DFT results

r2SCAN gives As4Fe4Mn (I4/m, No. 87) a volume of the conventional unit cell of 266.9 Å³, a number of formula units Z of 2 and a volume per atom of 14.83 Å³.